Simulation summary

Compound & Space group & Theory & Remark & Unit cell volume [Å³] & Number of atoms in the cell \\
\hline
α-Zr & - & r2SCAN & - & 46.87 & 2 \\
monoclinic PdPtTi$_2$ & #6 & EAM (force field) & doubtful & 65.53 & 4 \\